First-principles data

- CoNi4PdB2 (Pmn2_1): PBEsol unit cell volume 154.2 Å³, number of atoms in the cell 16, volume per atom 9.640 Å³
- SrCrMoO6 (Cm): MACE-MPA-0 (machine-learned potential) volume of the conventional unit cell 316.7 Å³, number of formula units Z 2
- 1T-SnSe2: r²SCAN+D3(BJ) conventional cell volume 78.90 Å³, number of atoms in the cell 3, volume per atom 26.30 Å³
- B2 NiAl: PBEsol unit cell volume 23.55 Å³, number of formula units Z 1
- Zr3TaW8 (P3m1): PET-OMat-S (machine-learned potential) volume of the unit cell (12 atoms) 221.2 Å³, volume per atom 18.43 Å³
- TiV2Re3 (P4/mmm): r²SCAN unit cell volume (Z = 1) 85.02 Å³
- V3SiC2 (P6_3/mmc): PBEsol conventional cell volume (12 atoms) 123.2 Å³
- AgMg26Se26At (R3m): HSEsol cell volume V (hexagonal axes, 162 atoms) 4248 Å³